Simulation summary

ScV₂Ni₉ in P4/mmm, no. 123 was studied in r²SCAN + spin-orbit coupling, where its magnetic anisotropy energy equals -0.046 meV per magnetic atom.